Co-Ag-Pd compound Co₁₀Ag₃Pd (space group No. 6)
functional: MACE-MPA-0 (machine-learned potential)
cell volume V: 181.4 Å³
number of formula units Z: 1

Ca6SiGeO2 (space group Fm-3m)
functional: r²SCAN+rVV10
unit cell volume: 822.5 Å³
number of atoms in the cell: 40

Mn-Cu-Be compound MnCuBe₂ (space group No. 225)
functional: r2SCAN meta-GGA
conventional cell volume (16 atoms): 162.7 Å³

HgZnS2 (space group P3m1)
functional: GGA-PBE
volume of the unit cell: 93.48 Å³
number of atoms in the cell: 4
volume per atom: 23.37 Å³

Ge3Sn (space group Cmmm)
functional: r2SCAN meta-GGA
conventional cell volume: 171.9 Å³
number of atoms in the cell: 8

cesium silver selenide CsAgSe (space group No. 139)
functional: HSE06 hybrid DFT
unit cell volume: 1113 Å³
number of atoms in the cell: 24

Ge₂N (space group No. 1)
functional: r2SCAN meta-GGA
unit cell volume (78 atoms): 1300 Å³

CuGe₂SnO₅ (space group No. 156)
functional: DFT-LDA
remark: doubtful: it relaxed to a cell whose proportions differ from the given one's by over 8%
unit cell volume (9 atoms): 120.0 Å³